Computed values

When C7H5ClO2Ru in P21/c is calculated with r2SCAN+rVV10, the magnitude of e²qQ/h at the Cl site is 41.4 MHz and the highest-frequency Cl NQR line is 20.7 MHz.
When Cu3TiTa3O11 in C2221 is calculated with r²SCAN, the theoretical VBM–CBM gap is 1.35 eV.
When Sr2LaRhO6 in P21/c is calculated with r²SCAN, the avg. Bader vol. (Sr) is 16.9 Å3, the avg. Bader vol. (La) is 17.8 Å3, the avg. Bader vol. (Rh) is 10.2 Å3 and the avg. Bader vol. (O) is 14.1 Å3.
We ran r2SCAN shifted to the HSE06 gap on Cs2PbV2O7 in R-3m and found that its zero-frequency electronic refractive index is 1.87, its electronic dielectric constant is 3.49, its refractive index at a wavelength of 589 nm is 1.92, its optical birefringence (λ → ∞) is 0.101, its optical anisotropy Δn (589 nm) is 0.110 and its Abbe no. is 22.
We ran r²SCAN on Ta3Mo2Ir in P4/mmm and found that its Vzz(Mo) is 3.86 ×10²¹ V/m², its ηQ(Mo) is 0.00, its magnitude of e²qQ/h at the Mo site is 2.05 MHz and its highest-frequency Mo NQR line is 0.615 MHz.
We ran r²SCAN on La2Ru2In in Immm and found that its density of states at the Fermi level is 0.87 per eV per atom.
We ran r²SCAN on Sc6In2O (111) in Fm-3m (20.5 Å film) and found that its mean density of states in a window of roughly ±0.2 eV centred on EF is 1.176 states/eV per atom.
When Ti12Nb6Ir in R-3 is calculated with r²SCAN, the imaginary part of the interband dielectric function at 0.5 eV is 104, the imaginary part of the interband dielectric function at 0.75 eV is 73, the imaginary part of the interband dielectric function at 1 eV is 62, the imaginary part of the interband dielectric function at 1.25 eV is 53, the imaginary part of the interband dielectric function at 1.5 eV is 43 and the imaginary part of the interband dielectric function at 2 eV is 30.
When Sr3InGaSn2 in Imm2 is calculated with r²SCAN, the elastic stiffness constant C44 is 17.2 GPa, the elastic stiffness constant C55 is 26.0 GPa and the elastic stiffness constant C66 is 30.1 GPa.
When BiSn2Te3 in Cmcm is calculated with vdW-DF-cx, the theoretical density is 7.48 g/cm3, the E_compound − E_competing phases is 60 meV per atom and the density of states at the Fermi level is 0.34 per eV per atom.
When KBi(NO3)Cl3 in P21/c is calculated with r²SCAN, the K0 is 20 GPa.
We ran r²SCAN on Nb3MnC in P4/nmm and found that its formation energy from the elements is -0.20 eV atom⁻¹.